Computed values

Sr8ON4 [F-43m] by r2SCAN+rVV10 -> energy above hull 62 meV/atom, cohesive energy 3.91 eV/atom, density 3.97 g/cm³
MgMnCl6 [C2] by r2SCAN+U+rVV10 -> energy above hull 13 meV/atom, density 2.63 g/cm³
C6H12MgO14P2 [P-1] by r2SCAN+rVV10 -> energy above hull 132 meV/atom, cohesive energy 4.75 eV/atom, density 2.08 g/cm³
Ba2InF8 [C2/m] by r2SCAN -> energy above hull 98 meV/atom, cohesive energy 4.49 eV/atom, density 5.38 g/cm³